Computed values

Ca2Pd2Ge (Fdd2) by HSE06 + spin-orbit coupling -> undoped conductivity over relaxation time (c, 300 K) 15 ×10¹⁸ per Ω m s, undoped conductivity over relaxation time (c, 600 K) 20 ×10¹⁸ per Ω m s, undoped conductivity over relaxation time (c, 900 K) 27 ×10¹⁸ per Ω m s
ScTiAl2 (P4/mmm) by DFT-r2SCAN -> interband ε2 (3 eV) 13, interband ε2 (5 eV) 11
KRb2TeF (P4/mmm) by DFT-r2SCAN -> electron effective mass 0.29 m_e
hexagonal Hf$_{4}$AlGeN$_{2}$ (P-6m2) by DFT-r2SCAN -> electrons per atom (filled shells, Hf 5d) 2.8, band centre from the Fermi level (filled shells, Hf 5d) -3.31 eV, electrons per atom (filled shells, Al 3p) 2.2, band centre from the Fermi level (filled shells, Al 3p) -2.83 eV, electrons per atom (filled shells, Ge 4s) 1.4, band centre from the Fermi level (filled shells, Ge 4s) -9.28 eV
monoclinic C$_{12}$H$_{12}$CoS (C2) by r2SCAN+rVV10 shifted to the HSE06 gap -> theoretical onset above band gap 0.08 eV, onset of direct absorption at 10 per μm 2.26 eV, direct absorption at 589 nm 0.00 per μm, efficiency of an ideal solar cell 0.5 μm thick by direct absorption 14.6 %
orthorhombic Rb$_{3}$Ti$_{2}$Cl$_{9}$ (Cmc2$_{1}$) by r2SCAN+U+rVV10 -> other spins edge below the valence band top 1.79 eV, other spins edge above the conduction band bottom 0.47 eV
Cd4TeSeS2 (I-42m) by r2SCAN+rVV10 and r2SCAN -> strongest Raman line 141 cm-1, strongest Raman line percent of area 35, strongest Raman line efficiency 260 ×10⁻⁹ per cm per sr, total Raman efficiency 740 ×10⁻⁹ per cm per sr, mean electronic permittivity 6.34
monoclinic La$_{8}$RuRh$_{2}$Pd (P2/m) by DFT-r2SCAN -> nearest neighbours (La–Ru) 2.80 Å, nearest neighbours (La–Rh) 2.83 Å, nearest neighbours (La–Pd) 2.94 Å